Simulation summary

Y4AgAl3 (Pmmm, no. 47) was studied in PBEsol, where its elastic Debye temperature equals 310.0 K.

K2Cu3FeF12 (P1, no. 1) was studied in r2SCAN+U, where its formation energy equals -2.28 eV/atom.

K3VSe4 (I-43m, no. 217) was studied in HSE06, where its calculated smallest direct gap equals 2.025 eV.

Zr2VIr3 (P63/mmc, no. 194) was studied in r2SCAN, where its plasma frequency equals 3.07 eV, its rms Fermi velocity equals 2.44 ×10⁵ m/s, its resistivity times mean free path equals 14.3 ×10⁻¹⁶ Ω m², its lowest plasma frequency equals 2.48 eV, its highest plasma frequency equals 3.99 eV and its resistivity times mean free path along best axis equals 9.21 ×10⁻¹⁶ Ω m².

TaMoCo4Al2 (P4/mmm, no. 123) (biaxially strained by +0.75% in the (001) plane) was studied in EAM (force field), where its volume equals 13.7 Å³/atom.

CuF2 (Cmc21) was studied in HSE06+D3, where its calculated least direct gap equals 4.93 eV, its density equals 4.57 g/cm³ and its energy above competing phases equals 88 meV/atom. Experiment gives CuF2 (P21/c) a density of 4.85 g/cm³.

Sr2CaO3 (Fddd, no. 70) (temperature: 300 K) was studied in r2SCAN, where its lattice thermal conductivity within one 100 nm grain (a) equals 3.6 W/(m K), its lattice thermal conductivity within one 100 nm grain (b) equals 3.4 W/(m K) and its lattice thermal conductivity within one 100 nm grain (c) equals 3.0 W/(m K).

NbSe4 (P4/mcc, no. 124) was studied in r2SCAN+DMFT at 600 K with a fixed double counting, where its magnetic ions' share of the states at the poorer edge of the gap by DMFT, taken as 0 if there is no gap or a wide band sets it equals 0.00 %.

Within HSE06, HfMgB4 (P6/mmm, no. 191) ((2,2) superlattice) is found to have a density of states within about 0.4 eV of the Fermi level of 0.114 states/eV per atom.

Within r2SCAN+rVV10 shifted to the HSE06 gap, Rb2K3Br5 (C2/m) is found to have a refractive index at long wavelengths of 1.60, an electronic permittivity of 2.57, a refractive index at 589 nm of 1.63, a birefringence at long wavelengths of 0.009, a birefringence at 589 nm of 0.009 and a Abbe number of 38.

Ta5Nb3AlGaGe2 (P1, no. 1) was studied in PET-MAD-S 1.6 (machine-learned potential), where its formation energy equals -0.36 eV/atom.

Within PBEsol, AlCrZr12N16 (P4/mmm, no. 123) is found to have a bulk modulus of 250 GPa.

Mg5In5Ga2 (C2/m, no. 12) was studied in r2SCAN (remark: metallic, and in good metals electrons carry most of the heat), where its bulk over shear modulus equals 3.63, its longitudinal sound speed equals 3.56 km/s, its transverse sound speed equals 1.60 km/s, its mean sound speed equals 1.80 km/s, its Debye temperature equals 191 K and its minimum lattice thermal conductivity equals 0.48 W/(m K).

Within r2SCAN, a (10-11) slab of Nb2AlC MAX phase (a half layer of C termination above Al) is found to have an outer atoms move out from slab middle (C) of -0.20 Å.

MnPtCu2 (P4/mmm, no. 123) (at 2.5 gigapascals) was studied in CHGNet 0.3.0 (machine-learned potential), where its volume equals 13.1 Å³/atom.

BaLaV2O6 (P4/nmm, no. 129) was studied in HSE06, where its volume equals 12.1 Å³/atom.

A (10-10) slab of Sc3Pt2Ga3 (P-62m, no. 189) (6.1 Å thick film) was studied in mTASK, where its work function equals 2.71 eV.

Within r2SCAN, the (010) surface of Fr2Tl3I5 (C2/m) (7.6 Å film) is found to have a surface electron affinity of 1.92 eV.

Within HSE06, BeMn3S4 (Cm) (remark: doubtful) is found to have a hole mass (harmonic mean over directions) of 1.315 m_e.

Within r2SCAN+rVV10, Y3BiSe2 (P-3m1, no. 164) is found to have a field gradient Vzz (Bi) of 4.23 ×10²¹ V/m², a field gradient's asymmetry (Bi) of 0.00, a quadrupole coupling size (Bi) of 43.2 MHz, a highest NQR line (Bi) of 7.20 MHz, a field gradient Vzz (Se) of -2.65 ×10²¹ V/m² and a field gradient's asymmetry (Se) of 0.00.

Within AM05, Zn3As2 (trizinc diarsenide) (P42/nmc, no. 137) is found to have a formation energy of -0.10 eV/atom. Experiment gives it a formation enthalpy of -136 kJ/mol.

ZrBr2Cl2 (P2/c, no. 13) was studied in r2SCAN+rVV10 shifted to the HSE06 gap, where its refractive index at 589 nm (at 34° from c) equals 1.95, its refractive index at 589 nm (along b) equals 2.08 and its refractive index at 589 nm (at 48° from a) equals 2.16.

Within r2SCAN, YbHgSn (P63mc, no. 186) is found to have a lowest optical phonon at the zone centre (negative if imaginary) of 52.52 cm⁻¹.

Within HSE06, Cd replacing Hg (site 3 of 4) in Mg2Hg4Se3Te3 (P1, no. 1) (substitution level 1/12) is found to have a calculated widest gap near the Fermi level of 0.584 eV and a calculated gap between filled and empty levels of 0.584 eV.

Fe2Co (P-3m1) (+1.5% biaxial strain in the (0001) plane) was studied in EAM (force field), where its lowest optical phonon at the zone centre (negative if imaginary) equals 137.6 cm⁻¹.

The (110) surface of Pt4Ni (I4/m) (8.6 Å film) was studied in LDA, where its work function equals 5.68 eV.

rock salt strontium monoxide (biaxially strained by +2% in the (110) plane) was studied in HSE06, where its electron effective mass equals 0.51 m_e. As measured, unstrained SrO (Fm-3m) has an electron mass of 0.77 m_e (polaron, Hall mobility).

Within r2SCAN+rVV10, CsRbNpS3 (C2/c, no. 15) is found to have a quadrupole coupling size (Rb) of 12.7 MHz and a highest NQR line (Rb) of 6.70 MHz.

Within r2SCAN, TlNbV2O8 (Pnma, no. 62) is found to have a mean Bader basin volume (Tl) of 30.8 Å³, a mean Bader basin volume (Nb) of 8.9 Å³, a mean Bader basin volume (V) of 7.7 Å³ and a mean Bader basin volume (O) of 16.5 Å³.

TaSn2S4Se2 (P3m1, no. 156) was studied in rev-vdW-DF2, where its density equals 5.641 g/cm³, its mean distance to the nearest neighbour equals 2.622 Å, its lattice constant a equals 3.550 Å, its lattice constant c equals 19.00 Å and its mean distance from the Sn site to its 6 nearest neighbours equals 2.617 Å.

Mg4Pt3AuGa2 (C2, no. 5) (biaxially strained by +1% in the (001) plane) was studied in HSE12s, where its volume equals 18.0 Å³/atom.

LiErW2O8 (P2/c, no. 13) was studied in r2SCAN, where its highest polar longitudinal frequency equals 936 cm-1.